DFT results

Hf₃MnRu₂ in No. 123 / PBEsol+DMFT / coefficient of the T-linear term in the electronic heat capacity 14.550 mJ/(mol K²)
Ca₂Ru₃Ir₂B₄ in No. 69 / DFT (r2SCAN) / convex hull distance ΔE_hull 66 meV/atom / energy of cohesion 6.12 eV/atom / Fermi-level density of states 0.55 per eV per atom / bare electronic specific heat coefficient γ 14.4 mJ/(mol K²) / density 8.87 g/cm^3 / energy of formation including the spin-orbit interaction -0.475 eV/atom
MgAu2Zn in Fm-3m / DFT (r2SCAN) / convex hull distance ΔE_hull 0.0 meV/atom / energy of cohesion 2.93 eV/atom / Fermi-level density of states 0.24 per eV per atom / bare electronic specific heat coefficient γ 2.24 mJ/(mol K²) / density 12.22 g/cm^3 / energy of formation including the spin-orbit interaction -0.432 eV/atom
ScRhPo in No. 216 / DFT (r2SCAN) / convex hull distance ΔE_hull 0.0 meV/atom / energy of cohesion 4.82 eV/atom / Fermi-level density of states 0.015 per eV per atom / bare electronic specific heat coefficient γ 0.12 mJ/(mol K²) / density 8.95 g/cm^3 / energy of formation including the spin-orbit interaction -0.840 eV/atom
Ti₂CuGe₄ in No. 63 / r2SCAN, harmonic / upper-to-lower edge frequency ratio of the lowest phonon band gap (r2SCAN, 1 if no gap) 1 / zero-point vibrational energy (ZPVE) from the r2SCAN meta-GGA 34.4 meV/atom / r2SCAN phonon entropy Sph(298 K) 210.7 J/(mol K)
Sc₃GeS₂ in No. 71, temperature: 300 / self-consistent phonons (a learned potential corrected by r2SCAN, on DFT's structure as the potential relaxed it when warm) / SCPH vibrational entropy S_vib at 300 K (r2SCAN-corrected potential) 159.6 J/(mol K) / SCPH stabilisation temperature with a machine-learned force field corrected to the r2SCAN level 0.0 K / σ^A (300 K, SCPH, r2SCAN-corrected MLIP, no zero-point motion) 0.18
YFeB₁₄ in No. 74 / DFT (r2SCAN) / convex hull distance ΔE_hull 68 meV/atom / energy of cohesion 6.15 eV/atom / Fermi-level density of states 0.09 per eV per atom / bare electronic specific heat coefficient γ 3.2 mJ/(mol K²) / density 3.86 g/cm^3
Ca₂Au₄InGe₃ in No. 115 / DFT (r2SCAN) / convex hull distance ΔE_hull 53 meV/atom / energy of cohesion 3.68 eV/atom / Fermi-level density of states 0.36 per eV per atom / bare electronic specific heat coefficient γ 8.4 mJ/(mol K²) / density 9.39 g/cm^3 / energy of formation including the spin-orbit interaction -0.504 eV/atom
BiSeO in No. 139 / DFT-PBEsol / S(298.15 K) 105.48 J/(mol K)
Sc₅Bi₃ in No. 193 / DFT (r2SCAN) / convex hull distance ΔE_hull 23 meV/atom / energy of cohesion 4.06 eV/atom / Fermi-level density of states 0.62 per eV per atom / bare electronic specific heat coefficient γ 11.68 mJ/(mol K²) / density 7.27 g/cm^3 / energy of formation including the spin-orbit interaction -0.652 eV/atom
Zr₄MnCu₃ in No. 123 / DFT (r2SCAN) / convex hull distance ΔE_hull 60 meV/atom / energy of cohesion 4.81 eV/atom / Fermi-level density of states 0.61 per eV per atom / bare electronic specific heat coefficient γ 11.60 mJ/(mol K²) / density 7.14 g/cm^3
ZrTi₃N₄ in No. 65 / DFT (r2SCAN) / convex hull distance ΔE_hull 53 meV/atom / energy of cohesion 6.75 eV/atom / Fermi-level density of states 0.42 per eV per atom / bare electronic specific heat coefficient γ 7.84 mJ/(mol K²) / density 5.94 g/cm^3
Sc₂Si in No. 62 / PBEsol, quasi-harmonic to first order, at constant pressure, with the electrons' part, if any (remark: relaxed again to an a axis 16% shorter than its try's) / heat capacity at constant pressure at 300 K by PBEsol 70.5 J/(mol K)
TaMoGa in No. 107 / PBEsol+DMFT / coefficient of the T-linear term in the electronic heat capacity 2.733 mJ/(mol K²)
CaCr₂O₄ in No. 11 / a learned potential, harmonic, at constant volume, on a structure that the potential relaxed and DFT didn't / harmonic vibrational heat capacity at T = 298 K using a machine-learning force field (MLFF) 128.1 J/(mol K); vs experimental value: CaCr2O4 (phase not stated): heat capacity 146.65 J/(mol K) (298 K)
HfTaMn2 in Cmmm / PBEsol+DMFT / coefficient of the T-linear term in the electronic heat capacity 11.184 mJ/(mol K²)
Co₂AgAl in No. 187, (112̄0)-oriented surface, 4.0 Å thin film / PBEsol+DMFT / coefficient of the T-linear term in the electronic heat capacity 84.48 mJ/(mol K²)
La₃TiAs₅ in No. 193 / DFT (r2SCAN) / convex hull distance ΔE_hull 23 meV/atom / energy of cohesion 4.87 eV/atom / Fermi-level density of states 0.23 per eV per atom / bare electronic specific heat coefficient γ 4.77 mJ/(mol K²) / density 6.62 g/cm^3
Ni₂CrTi₃(PO₄)₆ in No. 146 / r2SCAN+U / phonon entropy Sph(50 K) 25 J/(mol K) / phonon entropy Sph(100 K) 119 J/(mol K) / phonon entropy Sph(200 K) 346 J/(mol K) / phonon entropy Sph(298 K) 551 J/(mol K) / phonon entropy Sph(600 K) 1030 J/(mol K) / phonon entropy Sph(1000 K) 1447 J/(mol K)
In₃Te₄ in No. 166 / r2SCAN+rVV10 / phonon entropy Sph(50 K) 71.4 J/(mol K) / phonon entropy Sph(100 K) 159.6 J/(mol K) / phonon entropy Sph(200 K) 270.2 J/(mol K) / phonon entropy Sph(298 K) 337.4 J/(mol K) / phonon entropy Sph(600 K) 458.5 J/(mol K) / phonon entropy Sph(1000 K) 547.4 J/(mol K)
2H-GaP / r2SCAN, harmonic / upper-to-lower edge frequency ratio of the lowest phonon band gap (r2SCAN, 1 if no gap) 1.36 / zero-point vibrational energy (ZPVE) from the r2SCAN meta-GGA 46.6 meV/atom / r2SCAN phonon entropy Sph(298 K) 51.2 J/(mol K); vs experimental value: GaP (F-43m): standard entropy 12.28 cal/(mol K) (298 K)
Ni₃Bi₂Te₂, film, in (001) orientation,, around 12 Å in thickness, indices relative to the ordered structure's axes / PBEsol+DMFT / coefficient of the T-linear term in the electronic heat capacity 12.775 mJ/(mol K²)
Y₂Co₃Ru in No. 166 / DFT (r2SCAN) / convex hull distance ΔE_hull 22 meV/atom / energy of cohesion 4.96 eV/atom / Fermi-level density of states 0.51 per eV per atom / bare electronic specific heat coefficient γ 7.26 mJ/(mol K²) / density 7.76 g/cm^3
beta-BeO / DFT (r2SCAN) / lowest zone-center optical phonon frequency (negative if imaginary) 186.8 cm-1 / linear thermal expansion coefficient perpendicular to the c axis at 300 K 5.096 ppm/°C / linear thermal expansivity along c at 300 K 3.360 ppm/°C / isobaric heat capacity Cp at T = 300 K 26.16 J/(mol K) / S(298.15 K) 14.470 J/(mol K); vs experimental value: BeO (P63mc): linear thermal expansion coefficient 7.8 10⁻⁶/K (in the basal plane, 301 to 747 K), linear thermal expansion coefficient 7.8 10⁻⁶/K (along c, 301 to 1022 K), heat capacity 26 J/(mol K) (300 K), standard entropy 13.8 J/(mol K) (298 K)
Fe₁₄ZnSi in No. 123 / DFT (r2SCAN) / convex hull distance ΔE_hull 16 meV/atom / energy of cohesion 4.52 eV/atom / Fermi-level density of states 0.55 per eV per atom / bare electronic specific heat coefficient γ 21.0 mJ/(mol K²) / density 7.76 g/cm^3
ilmenite-type AgBiO₃ / DFT (r2SCAN) / convex hull distance ΔE_hull 61 meV/atom / energy of cohesion 3.40 eV/atom / Fermi-level density of states 0.15 per eV per atom / bare electronic specific heat coefficient γ 1.80 mJ/(mol K²) / density 8.23 g/cm^3 / energy of formation including the spin-orbit interaction -0.569 eV/atom; vs experimental value: density 8.18 g/cm³ (ilmenite-type, 296 K, from unit cell, neutron powder diffraction)
Co₅Ni₃B₄ in No. 38 / PBEsol+DMFT / coefficient of the T-linear term in the electronic heat capacity 50.74 mJ/(mol K²)
Ni₃Se₄ in No. 227, (001)-plane biaxial strain: +1.5% / PBEsol+DMFT / coefficient of the T-linear term in the electronic heat capacity 16.177 mJ/(mol K²)
La₄SiPS₂ in No. 10 / r2SCAN+rVV10 / convex hull distance ΔE_hull 24 meV/atom / energy of cohesion 5.84 eV/atom / Fermi-level density of states 0.27 per eV per atom / bare electronic specific heat coefficient γ 5.04 mJ/(mol K²) / density 5.16 g/cm^3
FeIr3 in R-3m / PBEsol+DMFT / coefficient of the T-linear term in the electronic heat capacity 18.664 mJ/(mol K²)
YAgTeS in No. 166 / r2SCAN+rVV10 / Cv(50 K) 44.0 J/(mol K) / Cv(100 K) 72.0 J/(mol K) / Cv(200 K) 90.0 J/(mol K) / Cv(298 K) 95.2 J/(mol K) / Cv(600 K) 98.4 J/(mol K) / Cv(1000 K) 99.2 J/(mol K)
Y₈SbAs₃Te₄ in No. 166 / r2SCAN+rVV10 / convex hull distance ΔE_hull 19 meV/atom / energy of cohesion 5.25 eV/atom / Fermi-level density of states 0.38 per eV per atom / bare electronic specific heat coefficient γ 14.2 mJ/(mol K²) / density 5.95 g/cm^3 / energy of formation including the spin-orbit interaction -1.699 eV/atom